formula, symmetry, case, functional, remark, result, experiment
ThSiO4, I41/amd, -, DFT-r2SCAN, -, hole Frohlich coupling 4.12; hole polaron binding 302 meV; mean longitudinal polar phonon 69 meV, -
La2Ir5Ge3, Ibam, -, DFT-r2SCAN, -, resistivity times mean free path along worst axis 39.6 ×10⁻¹⁶ Ω m², -
"non-crystalline Ge–Te–Se–S (32 at.% Ge, 10 at.% Te, 30 at.% Se and 28 at.% S)", -, -, r2SCAN with HSE06's shift, a learned potential made the glass, refractive index at 1550 nm 2.435, -
vacancy-ordered double perovskite Rb2TiCl6, Fm-3m, -, DFT-PBEsol, -, formation energy -1.88 eV per atom, formation enthalpy -1767 kJ/mol
ordered BeSn0.5Ge0.5P2, I-4, -, r2SCAN + spin-orbit coupling, -, undoped conductivity over relaxation time (600 K) 9.1e-05 ×10¹⁸ per Ω m s; undoped conductivity over relaxation time (900 K) 0.0075 ×10¹⁸ per Ω m s, -
Ca2AlCrO5, Ima2, -, r2SCAN+U and HSE06, signs depend on the cell's orientation, piezoelectric stress coefficient (e15) -0.33 C/m²; piezoelectric stress coefficient (e24) -0.09 C/m²; piezoelectric stress coefficient (e31) -0.79 C/m²; piezoelectric stress coefficient (e32) -0.41 C/m²; piezoelectric stress coefficient (e33) 0.23 C/m², -
CaAl2P2, P63/mmc, -, DFT-r2SCAN, -, lattice thermal conductivity along a at 300 K by the Boltzmann equation in r2SCAN 18.48 W/(m K); lattice thermal conductivity along b at 300 K by the Boltzmann equation in r2SCAN 18.48 W/(m K); lattice thermal conductivity along c at 300 K by the Boltzmann equation in r2SCAN 11.94 W/(m K); free path beyond which half of the heat is carried at 300 K by the Boltzmann equation in r2SCAN 38.4 nm; mean lattice thermal conductivity with one isotope of each element at 300 K by the Boltzmann equation in r2SCAN 16.59 W/(m K); share of the heat-carrying phonons' scattering that is by four-phonon collisions at 300 K by the Boltzmann equation in r2SCAN 6.7 %, -
Lu2O2(SO4), C2/c, -, DFT-r2SCAN, -, formation energy -2.89 eV per atom, -
Mg2Cd2SSe3, P3m1, "+2% biaxial strain in the (11-20) plane, other dimensions held", M11-L, -, computed band gap 1.82 eV, -
SrLa2Te2F4, I4/mmm, -, r2SCAN+SOC, -, volume 21.3 Å³ per atom, -
La7Y2, P-62m, -, DFT-r2SCAN, -, plasma frequency 2.01 eV; rms Fermi velocity 2.10 ×10⁵ m/s; resistivity times mean free path 28.2 ×10⁻¹⁶ Ω m²; lowest plasma frequency 1.56 eV; highest plasma frequency 2.69 eV; resistivity times mean free path along best axis 16.8 ×10⁻¹⁶ Ω m², -
VRh3(100)/VB2(10-12) interface, -, -, r2SCAN+rVV10, -, work of separation 5.00 J/m²; shortest distance across 2.12 Å; contact potential 1.17 eV, -
ordered HgS0.25Te0.75, P3m1, -, DFT-r2SCAN, -, formation energy -0.17 eV per atom, -
SrSbF7, P-1, -, DFT-r2SCAN, -, electronic permittivity 2.08; ionic permittivity 3.35; refractive index 1.44; birefringence 0.012; reflectance below the gap 0.033; electronic polarisability 8.50 Å³ per formula unit, -
IrPdPt3, P-1, 193Ir Mössbauer spectrum, DFT-r2SCAN, -, isomer shift against Ir metal (Ir) -0.41 mm/s, -
Cu2Mg7O9, P-1, -, DFT-r2SCAN, -, mean Bader basin volume (Cu) 9.0 Å³; mean Bader basin volume (Mg) 4.5 Å³; mean Bader basin volume (O) 13.3 Å³, -
Hf2NbAl, P4/mmm, -, DFT-r2SCAN, -, mean Bader basin volume (Hf) 17.7 Å³; mean Bader basin volume (Nb) 21.9 Å³; mean Bader basin volume (Al) 20.0 Å³, -
Cu2ZnGeSe3Te, Cm, -, PET-OMat-S (machine-learned potential), without LO-TO splitting, highest zone-center phonon frequency 238 cm⁻¹, -
In4P3Bi, P-43m, -, AM05, -, volume 28.4 Å³ per atom, -
MoSi2(101)/La2Zr2O7(110) interface, -, -, r2SCAN+rVV10, -, shortest distance across 1.69 Å; interface dipole 2.15 eV, -
HgZn2(SeH)Se2Cl, P21/m, -, HSE06+D3, -, computed least direct gap 2.00 eV; computed band gap with spin-orbit coupling 1.94 eV; density 5.58 g/cm³; energy above competing phases 36 meV/atom, -
CaTeF6, Fm-3m, -, DFT-HSE06, -, electronic permittivity 2.07; refractive index 1.44; birefringence 0.000; reflectance below the gap 0.032; electronic polarisability 10.2 Å³ per formula unit, -
Sc4SbTe2Se, P2/m, -, DFT-r2SCAN, -, interband ε2 (0.5 eV) 23; interband ε2 (0.75 eV) 18; interband ε2 (1 eV) 15; interband ε2 (1.25 eV) 11; interband ε2 (1.5 eV) 8.6; interband ε2 (2 eV) 7.0, -
PdPtB, P2/m, 2:2 superlattice, DFT-r2SCAN, -, elastic Debye temperature 275.6 K, -